Calculated properties

LiBr (space group F-43m) by r2SCAN+rVV10 -> ρ<sub>calc</sub> 2.95 g/cm³, cohesive energy (E<sub>coh</sub>) 3.27 eV atom⁻¹; vs experiment: LiBr (Fm-3m): cohesive energy 622.48 kJ/mol (298.15 K, atomisation enthalpy at 298 K); LiBr (phase not stated): density 3.464 g/cm³ (298 K, cubic)
CaOHBr (space group P6<sub>3</sub>mc) by rev-vdW-DF2 -> ρ<sub>calc</sub> 3.31 g/cm³, decomposition energy (negative if stable) -59 meV/atom